{"formula": "Mg2TcO4", "sg": "C2/c", "xc": "DFT (r2SCAN)", "largest atomic moment [μB]": 1.65, "magnetisation [T]": 0.00, "lead of parallel spins over the best other order [meV per magnetic atom]": -75}
{"formula": "kermesite (Sb2OS2)", "sg": "P-1", "xc": "r²SCAN+D4", "density [g/cm³]": 4.78, "energy above competing phases [meV/atom]": -6, "expt.": "density = 4.7 g/cm³ (kermesite)"}
{"formula": "monoclinic Li₅Ni₂NbO₈", "sg": "Pc", "xc": "DFT (r2SCAN)", "remark": "the magnetic order is undecided", "largest atomic moment [μB]": 0.86, "magnetisation [T]": 0.00, "lead of parallel spins over the best other order [meV per magnetic atom]": -1}
{"formula": "Co2OCl2", "sg": "Fddd", "xc": "r²SCAN+U", "energy above competing phases [meV/atom]": 93}
{"formula": "tetragonal NaPdPS₄", "sg": "I4/mcm", "xc": "DFT (PBE)", "energy of formation [eV per atom]": -0.6}
{"formula": "trigonal Nb₂C", "sg": "P-3m1", "xc": "DFT (r2SCAN)", "density of states within about 0.2 eV of the Fermi level [states/eV per atom]": 0.332, "shear modulus (Hill average) [GPa]": 103.9, "Young's modulus (Hill average) [GPa]": 271.5, "elastic constant C11 [GPa]": 426.4, "elastic constant C12 [GPa]": 153.3, "elastic constant C13 [GPa]": 123.8}
{"formula": "rhombohedral Ca₁₃Mg₈Te₇O₄₂", "sg": "R3", "xc": "DFT (r2SCAN)", "static permittivity": 29}
{"formula": "ThSe", "sg": "Fm-3m", "xc": "r²SCAN+rVV10", "least plasma energy over polarisations [eV]": 5.47, "share of sunlight that a flat surface absorbs [%]": 31, "plasmonic quality −ε1/ε2 at 633 nm": 1.36, "reflectance at 633 nm [%]": 65, "transmittance of daylight through a film 200 nm thick [%]": 0.0, "contrast of the reflectance between polarisations at 633 nm [points]": 0}
{"formula": "cubic BeAs", "sg": "F-43m", "xc": "r²SCAN+rVV10", "least plasma energy over polarisations [eV]": 7.29, "share of sunlight that a flat surface absorbs [%]": 14, "plasmonic quality −ε1/ε2 at 633 nm": 4.64, "reflectance at 633 nm [%]": 90, "transmittance of daylight through a film 10 nm thick [%]": 65, "contrast of the reflectance between polarisations at 633 nm [points]": 0}
{"formula": "Ag2CoAl", "sg": "P4/mmm", "case": "at 6 GPa", "xc": "EAM (force field)", "lowest optical phonon at the zone centre (negative if imaginary) [cm⁻¹]": 121.4}
{"formula": "HfNbNO3", "sg": "P21", "case": "-1% biaxial strain in the (001) plane", "xc": "DFT (PBEsol)", "mean electron mass [electron masses]": 1.21}
{"formula": "scheelite-type PbThV₂O₈", "sg": "I-4", "xc": "DFT (r2SCAN)", "net moment [μB per atom]": 0.0}
{"formula": "trigonal InAuPdSn", "sg": "P3m1", "xc": "DFT (PBEsol)", "density of states within about 0.2 eV of the Fermi level [states/eV per atom]": 0.482, "mean Fermi velocity [10⁵ m/s]": 8.258, "shear modulus (Hill average) [GPa]": 23.02, "Young's modulus (Hill average) [GPa]": 64.39, "elastic constant C11 [GPa]": 118.2, "elastic constant C12 [GPa]": 100.7}
{"formula": "rhombohedral Li₃Ga₂", "sg": "R-3m", "case": "+3.6% shear strain between [0001] and [11-20]", "xc": "DFT (PBE)", "density of states within about 0.2 eV of the Fermi level [states/eV per atom]": 0.180, "Drude plasma energy (mean over directions) [eV]": 5.710, "resistivity times mean free path, ρλ (mean over directions) [10⁻¹⁶ Ω m²]": 15.21}
{"formula": "monoclinic Tl₂TiBr₆", "sg": "P2₁/c", "xc": "r²SCAN+rVV10", "volume [Å³ per atom]": 30}
{"formula": "cubic Nd₃GaN", "sg": "Pm-3m", "xc": "DFT (PBE)", "density [g/cm³]": 6.95, "energy above competing phases [meV/atom]": -23, "states at Fermi level [per eV per atom]": 0.38}
{"formula": "cubic CsCdCl3", "sg": "Pm-3m", "case": "at 1.5 GPa", "xc": "DFT (PBEsol)", "lowest optical phonon at the zone centre (negative if imaginary) [cm⁻¹]": 45.99}
{"formula": "HgBe2F6", "sg": "C2/c", "xc": "hybrid DFT (HSE06)", "calculated band gap [eV]": 5.1}
{"formula": "tetragonal FeCo₂Ni₃", "sg": "P4mm", "xc": "MACE-MPA-0 (machine-learned potential)", "bulk modulus [GPa]": 195}
{"formula": "tetragonal LiMgIn₂", "sg": "P4/mmm", "xc": "DFT (r2SCAN)", "chroma C*": 11, "redness a*": 8, "yellowness b*": -7, "least plasma energy over polarisations [eV]": 7.78, "plasmonic quality −ε1/ε2 at 250 nm": 2.29, "reflectance at 250 nm [%]": 75}
{"formula": "trigonal Pt₂Ga₃", "sg": "P-3m1", "case": "(0001) surface plane, 15.6 Å film", "xc": "DFT (PBE)", "density of states within about 0.2 eV of the Fermi level [states/eV per atom]": 0.209}
{"formula": "orthorhombic SrSn₂ICl₅", "sg": "Ama2", "xc": "r²SCAN+rVV10", "density [g/cm³]": 4.11, "cohesive energy [eV/atom]": 3.54}
{"formula": "inverse spinel NiFe2O4", "sg": "Imma", "xc": "hybrid DFT (HSE06)", "energy of formation [eV per atom]": -1.7, "expt.": "NiFe2O4 (Fd-3m): formation enthalpy = -1084 kJ/mol (298 K)"}
{"formula": "trigonal BaFeBO₄", "sg": "P312", "xc": "r²SCAN+U", "density [g/cm³]": 4.75}
{"formula": "LiCuMnSe2", "sg": "I-4", "xc": "DFT (r2SCAN)", "density [g/cm³]": 4.65, "energy above competing phases [meV/atom]": 43, "cohesive energy [eV/atom]": 3.56}
{"formula": "LiAlSi", "sg": "F-43m", "xc": "DFT (LDA)", "remark": "without LO-TO splitting", "top optical phonon [cm⁻¹]": 383}
{"formula": "orthorhombic PbSnS₂", "sg": "Pmn2₁", "xc": "r²SCAN+rVV10", "calculated band gap [eV]": 1.4, "expt.": "PbSnS2 (Pnma): optical gap = 1.05 eV"}
{"formula": "tetragonal LaGaN₂", "sg": "I-42d", "xc": "hybrid DFT (HSE06)", "calculated band gap [eV]": 3.0}
{"formula": "triclinic Lu₂Hf₅O₁₃", "sg": "P1", "xc": "r²SCANh", "calculated band gap [eV]": 5.9}
{"formula": "h-GaTe", "case": "2D slab, 2 layers", "xc": "PBE+D3(BJ)", "cleavage energy [J/m²]": 0.3}
{"formula": "tetragonal Mg₄Pd₃Bi", "sg": "P4/mmm", "xc": "DFT (PBE)", "net moment [μB per atom]": 0.0}
{"formula": "hexagonal ThPdIn", "sg": "P-62m", "xc": "DFT (r2SCAN)", "density [g/cm³]": 10.76, "energy above competing phases [meV/atom]": -53, "cohesive energy [eV/atom]": 4.96, "states at Fermi level [per eV per atom]": 0.48}